Simulation summary

NdRe4Si2 [Cmmm] by PBEsol, quasi-harmonic to first order, at constant pressure -> heat capacity at constant pressure at 300 K by PBEsol 163.8 J/(mol K)
NaMgGa4 [P-6m2] by PBEsol, quasi-harmonic to first order, at constant pressure, with the electrons' part, if any -> heat capacity at constant pressure at 300 K by PBEsol 151.2 J/(mol K)
PtNiSc$_{2}$ [Fm-3m] by PBEsol, quasi-harmonic to first order, at constant pressure -> heat capacity at constant pressure at 300 K by PBEsol 99.2 J/(mol K)
cinnabar HgTe [P3$_{1}$21] by PBEsol, quasi-harmonic to first order, at constant pressure -> heat capacity at constant pressure at 300 K by PBEsol 50.8 J/(mol K) [expt.: HgTe (F-43m): heat capacity 53.8 J/(mol K) (300 K)]
SnCdLu$_{2}$O$_{6}$ [R3] by PBEsol, quasi-harmonic to first order, at constant pressure, with the electrons' part, if any -> heat capacity at constant pressure at 300 K by PBEsol 205 J/(mol K)
Al$_{2}$NiSc [Cmcm] by PBEsol, quasi-harmonic to first order, at constant pressure -> heat capacity at constant pressure at 300 K by PBEsol 92.0 J/(mol K)
PtNbSi [Pnma] by PBEsol, quasi-harmonic to first order, at constant pressure, with the electrons' part, if any -> heat capacity at constant pressure at 300 K by PBEsol 69.6 J/(mol K)
Ta$_{2}$Pr$_{3}$N$_{6}$ [I4/mmm] by PBEsol, quasi-harmonic to first order, at constant pressure, with the electrons' part, if any -> heat capacity at constant pressure at 300 K by PBEsol 227 J/(mol K)
Tl$_{4}$TmNa$_{3}$ [Im-3m] by PBEsol, quasi-harmonic to first order, at constant pressure, with the electrons' part, if any -> heat capacity at constant pressure at 300 K by PBEsol 204.0 J/(mol K)
PdLiH [P4/mmm] by PBEsol, quasi-harmonic to first order, at constant pressure, with the electrons' part, if any -> heat capacity at constant pressure at 300 K by PBEsol 57.0 J/(mol K)
AlEr$_{2}$Ge$_{2}$ [P4/mbm] by PBEsol, quasi-harmonic to first order, at constant pressure, with the electrons' part, if any -> heat capacity at constant pressure at 300 K by PBEsol 123.0 J/(mol K)
CrB-type NbB [Cmcm] by PBEsol, quasi-harmonic to first order, at constant pressure -> heat capacity at constant pressure at 300 K by PBEsol 37.2 J/(mol K)
Rh$_{2}$PaP$_{2}$ [P-3m1] by PBEsol, quasi-harmonic to first order, at constant pressure, with the electrons' part, if any -> heat capacity at constant pressure at 300 K by PBEsol 116.0 J/(mol K)
BiHgNa [P6$_{3}$mc] by PBEsol, quasi-harmonic to first order, at constant pressure, with the electrons' part, if any -> heat capacity at constant pressure at 300 K by PBEsol 76.5 J/(mol K)
ZnAg [Pnma] by PBEsol, quasi-harmonic to first order, at constant pressure -> heat capacity at constant pressure at 300 K by PBEsol 51.2 J/(mol K)
NaLuF4 [I41/amd] by PBEsol, quasi-harmonic to first order, at constant pressure -> heat capacity at constant pressure at 300 K by PBEsol 137.4 J/(mol K)
Co2BeSi [Fm-3m] by PBEsol, quasi-harmonic to first order, at constant pressure -> heat capacity at constant pressure at 300 K by PBEsol 83.6 J/(mol K)
Hf$_{5}$Ge$_{3}$C [P6$_{3}$/mcm] by PBEsol, quasi-harmonic to first order, at constant pressure, with the electrons' part, if any -> heat capacity at constant pressure at 300 K by PBEsol 210.6 J/(mol K)
MgCrO4 [Cmcm] by PBEsol, quasi-harmonic to first order, at constant pressure -> heat capacity at constant pressure at 300 K by PBEsol 108.0 J/(mol K)
YAlSi [Cmcm] by PBEsol, quasi-harmonic to first order, at constant pressure -> heat capacity at constant pressure at 300 K by PBEsol 69.6 J/(mol K)
Cu3Ge4As7 [C2] by PBEsol, quasi-harmonic to first order, at constant pressure, with the electrons' part, if any -> heat capacity at constant pressure at 300 K by PBEsol 332 J/(mol K)
ScSiB [P-6m2] by PBEsol, quasi-harmonic to first order, at constant pressure -> heat capacity at constant pressure at 300 K by PBEsol 57.0 J/(mol K)
BeCu [Pm-3m] by PBEsol, quasi-harmonic to first order, at constant pressure, with the electrons' part, if any -> heat capacity at constant pressure at 300 K by PBEsol 42.4 J/(mol K)
Ti$_{2}$EuSrO$_{5}$ [P4/mmm] by PBEsol, quasi-harmonic to first order, at constant pressure -> heat capacity at constant pressure at 300 K by PBEsol 190.8 J/(mol K)